At the GGA-PBEsol level, HfV$_{2}$C$_{2}$N [No. 156] shows a volume of the conventional unit cell of 58.61 Å³ and a number of formula units Z of 1. At the GGA-PBE level, TaTiC$_{2}$ [No. 187] shows a unit-cell volume (Z = 1) of 50.77 Å³ and a volume per atom of 12.69 Å³. According to r2SCAN meta-GGA, HfTiWN$_{3}$ [No. 107] has a unit cell volume (Z = 2) of 126.9 Å³ and a volume per atom of 10.58 Å³. At the r2SCAN+D3(BJ) level, ScI$_{3}$ [No. 148] shows a unit cell volume (hexagonal axes, Z = 6) of 918.5 Å³. At the GGA-PBEsol level, In$_{2}$AlBAs$_{4}$ [No. 38] shows a unit-cell volume of 364.5 Å³, a number of atoms in the cell of 16 and a volume per atom of 22.78 Å³. At the r2SCAN+rVV10 level, Ta$_{2}$PtAl$_{3}$ [No. 194] shows a volume of the unit cell of 183.5 Å³, a number of atoms in the cell of 12 and a volume per atom of 15.29 Å³. According to Stillinger-Weber (force field), Cd$_{3}$Hg$_{2}$S$_{5}$ [No. 119] has a volume of the conventional unit cell of 499.1 Å³ and a number of atoms in the cell of 20. At the GGA-PBEsol level, orthorhombic NiGe [Pnma] shows a cell volume of 104.8 Å³ and a number of formula units Z of 4. According to PET-MAD-S 1.6 (machine-learned potential), AgAlFBr$_{3}$ [No. 1] has a volume of the conventional unit cell of 183.6 Å³ and a number of formula units Z of 1. According to MACE-MPA-0 (machine-learned potential), BaCuSe$_{2}$ [No. 129] has a cell volume V (Z = 2) of 210.3 Å³. At the PET-OMat-S+D3(BJ) (machine-learned potential) level, AgAuS [No. 15] shows a volume of the unit cell (24 atoms) of 524.9 Å³. At the PET-MAD-S 1.6 (machine-learned potential) level, HfZrTi$_{2}$O$_{8}$ [No. 3] shows a cell volume of 153.4 Å³ and a number of formula units Z of 1. At the r2SCAN meta-GGA level, Na$_{3}$AlP$_{2}$ [No. 72] shows a unit cell volume (24 atoms) of 535.4 Å³ and a volume per atom of 22.31 Å³. At the r2SCAN meta-GGA level, CsVN$_{2}$ [No. 227] shows a cell volume V (32 atoms) of 577.9 Å³ and a volume per atom of 18.06 Å³. According to GGA-PBE, In$_{3}$GaN$_{3}$As [No. 156] has a unit cell volume (8 atoms) of 141.9 Å³ and a volume per atom of 17.74 Å³. At the r2SCAN meta-GGA level, MoRu [Pm-3m] shows a volume of the conventional unit cell (Z = 1) of 29.98 Å³.